DFT results

Compound, Space group, Theory, Remark, Result
tetragonal CuCeNSe, "P4/nmm, tetragonal", r²SCAN+rVV10, -, cell volume V 134.6 Å³; number of atoms in the cell 8; volume per atom 16.83 Å³
tetragonal Ru3Ti, "I4/mmm, tetragonal", PET-OMAD-S (machine-learned potential), -, cell volume V (8 atoms) 110.1 Å³
hexagonal Ga3Mo2Zr3B, "P6_3/mcm, hexagonal", r²SCAN, -, cell volume V 293.4 Å³; number of formula units Z 2; volume per atom 16.30 Å³
CuMnOSe, P63mc, r²SCAN+rVV10, -, cell volume V 117.8 Å³; number of formula units Z 2; volume per atom 14.73 Å³
orthorhombic Be2ZnS3, "Cmc2_1, orthorhombic", r²SCAN+rVV10, -, cell volume V (Z = 4) 380.4 Å³
triclinic Sr5BaAs3, "P-1, triclinic", r²SCAN, -, cell volume V (Z = 8) 2498 Å³
orthorhombic GaMn4Ge, "Cmcm, orthorhombic", r²SCAN, -, cell volume V (24 atoms) 372.7 Å³
tetragonal Al4MnCo2, "I4mm, tetragonal", MACE-MPA-0 (machine-learned potential), not the ground state; doubtful: it relaxed to a cell whose proportions differ from the given one's by over 8%, cell volume V (Z = 2) 185.5 Å³
orthorhombic ordered Hf0.5Ti0.5B2, "Immm, orthorhombic", PBEsol, -, cell volume V 109.3 Å³; number of atoms in the cell 12; volume per atom 9.106 Å³
Hg2CuTi-type GaCoMn2, -, r²SCAN, "doubtful: the run may have ended in a false, metastable or unconverged electronic or spin state", cell volume V 204.7 Å³; number of atoms in the cell 16
rhombohedral HfMgO3, "R3m, rhombohedral", MACE-MPA-0 (machine-learned potential), -, cell volume V (hexagonal axes) 211.9 Å³; number of atoms in the cell 15; volume per atom 14.13 Å³
hcp Pd, -, r²SCAN+rVV10, -, cell volume V (2 atoms) 29.56 Å³
gamma-Sr2GeSe4, -, PBEsol, -, cell volume V (28 atoms) 789.1 Å³
monoclinic SnFe5N6, "C2/m, monoclinic", PET-OMat-S (machine-learned potential), -, cell volume V 220.6 Å³; number of formula units Z 2; volume per atom 9.191 Å³
tetragonal Bi2Co2TiZr, "P-4m2, tetragonal", r²SCAN+rVV10, -, cell volume V 111.9 Å³; number of atoms in the cell 6
orthorhombic Y2CaO4, "Cmce, orthorhombic", HSE06, -, cell volume V 437.1 Å³; number of formula units Z 4